- tetragonal FeSc₂Y [P4/mmm]: r2SCAN total magnetic moment 0.62 μB/formula unit
- tetragonal RuTiCa₂O₆ [P4/mmm]: r2SCAN+rVV10 (remark: another spin order may be lower) net moment 0.97 μB per formula unit
- orthorhombic Co₄Hf₂ScSi₄ [Immm]: r2SCAN total magnetic moment 1.61 μB/formula unit
- tetragonal MnNaRb₂F₆ [I4/mmm]: r2SCAN (remark: the magnetic order is undecided) total magnetic moment 4.0 μB per formula unit
- orthorhombic CoMn₂Sb [Imm2]: r2SCAN magnetic moment per formula unit 0.00 μB
- rhombohedral SnThBa₂O₆ [R-3]: HSEsol net moment per formula unit 0.00 μB
- orthorhombic Pd₅Mn [Cmmm]: r2SCAN (remark: the magnetic order is undecided) total spin moment 5.55 μB/formula unit
- tetragonal Ta₃Eu₂KO₁₀ [P4/mmm]: r2SCAN (remark: the magnetic order is undecided) total spin moment 13.79 μB/formula unit
- cubic VTi₃C₃N [Pm-3m]: r2SCAN magnetic moment 0.00 μB/formula unit
- MnAs [Pnma]: PBEsol total spin moment 1.63 μB/formula unit
- orthorhombic Fe₄BiTlO₉ [Pmc2₁]: r2SCAN net moment 0.00 μB per formula unit
- rhombohedral Fe₂AgTlCl₈ [R-3]: r2SCAN+U+rVV10 net moment 0.00 μB per formula unit